Compound  Space group  Case  Theory  Remark  Result
monoclinic HfO$_2$  -  Hf-vacancy-assisted migration of Hf-site Sc, q = -5  RPA+ on HSE06's orbitals  The guest and the vacancy have formal charges of one sign, so they may repel, and be kept together only by the definition; this method missed its lab check  migration barrier (along [0 0 1]) 2.44 eV
MgNiRuP2  I-4m2  -  r²SCAN  -  field gradient Vzz (Mg) -0.48 ×10²¹ V/m²; field gradient's asymmetry (Mg) 0.00; quadrupole coupling size (Mg) 2.32 MHz; highest NQR line (Mg) 0.697 MHz; field gradient Vzz (Ni) -1.74 ×10²¹ V/m²; field gradient's asymmetry (Ni) 0.00